Q: What does r2SCAN+rVV10 shifted to the HSE06 gap give for monoclinic PbIn2UCl8 (P2/m, no. 10)?
A: The 589 nm refractive index for polarization 27° off the c-axis is 1.93, the refractive index for 589 nm light polarised parallel to the b-axis is 2.05 and the 589 nm refractive index along an indicatrix axis inclined at 39° to a is 2.18.

Q: What does r2SCAN+rVV10 shifted to the HSE06 gap give for KYb(C2O4)2·4H2O (C2/c)?
A: The 589 nm refractive index along an indicatrix axis inclined at 4° to a is 1.50, the refractive index for 589 nm light polarised parallel to the b-axis is 1.51 and the refractive index at 589 nm for light polarized nearly perpendicular to the ab plane is 1.55.

Task: estimate the r2SCAN+U shifted to the HSE06 gap result for KUSi2O7 (P4/mbm).
Answer: ordinary refractive index at 589 nm 1.69 and refractive index for 589 nm light polarised parallel to the c-axis 1.76

Task: estimate the r2SCAN+rVV10 shifted to the HSE06 gap result for triclinic C20H22Br2I2N8O4S2 (P-1, no. 2).
Answer: n(589 nm) at 42° from the b axis 1.75, 589 nm refractive index along an indicatrix axis inclined at 24° to a 1.88 and 589 nm refractive index for polarization 21° off the c-axis 2.33

Q: What does r2SCAN shifted to the HSE06 gap give for orthorhombic Ag2AsOF5 (Imm2, no. 44)?
A: The a-axis refractive index at 589 nm is 1.53, the refractive index for 589 nm light polarised parallel to the b-axis is 1.57 and the refractive index for 589 nm light polarised parallel to the c-axis is 1.57.

Task: estimate the r2SCAN+U shifted to the HSE06 gap result for monoclinic CaLaFeMoO6 (Pc, no. 7).
Answer: refractive index at 589 nm for light polarized nearly perpendicular to the ab plane 1.70, 589 nm refractive index along an indicatrix axis inclined at 9° to a 2.06 and refractive index for 589 nm light polarised parallel to the b-axis 2.18

Q: What does r2SCAN shifted to the HSE06 gap with spin–orbit coupling give for Cs2Cd2Po2S (C2/m)?
A: The 589 nm refractive index for polarization 49° off the c-axis is 2.76, the 589 nm refractive index along an indicatrix axis inclined at 17° to a is 2.80 and the refractive index for 589 nm light polarised parallel to the b-axis is 3.24.

Q: What does r2SCAN+rVV10 shifted to the HSE06 gap give for tetragonal Cs2SeCl4 (I4/mmm, no. 139)?
A: The ordinary refractive index at 589 nm is 1.98 and the refractive index for 589 nm light polarised parallel to the c-axis is 1.60.

Task: estimate the r2SCAN shifted to the HSE06 gap result for triclinic Ag2TaV2S6 (P-1, no. 2).
Answer: n(589 nm) at 17° from the b axis 3.19, 589 nm refractive index for polarization 46° off the c-axis 2.85 and 589 nm refractive index along an indicatrix axis inclined at 40° to a 4.02

Experiment gives K2HfF6 (C2/c) a refractive index of 1.461 (monoclinic, single crystal, greatest principal value).
Q: What does r2SCAN shifted to the HSE06 gap give for monoclinic K2HfF6 (C2/c, no. 15)?
A: The 589 nm refractive index for polarization 24° off the c-axis is 1.48, the refractive index for 589 nm light polarised parallel to the b-axis is 1.50 and the 589 nm refractive index along an indicatrix axis inclined at 23° to a is 1.51.

Q: What does r2SCAN shifted to the HSE06 gap give for monoclinic SrSbO2F (P21/m, no. 11)?
A: The 589 nm refractive index along an indicatrix axis inclined at 40° to a is 1.76, the 589 nm refractive index for polarization 19° off the c-axis is 1.87 and the refractive index for 589 nm light polarised parallel to the b-axis is 1.89.

Q: What does r2SCAN+rVV10 shifted to the HSE06 gap give for triclinic C17H22N2O2 (P1, no. 1)?
A: The refractive index nearly perpendicular to (100) at a wavelength of 589 nm is 1.74, the 589 nm refractive index for polarization 30° off the c-axis is 1.76 and the n(589 nm) at 27° from the b axis is 1.82.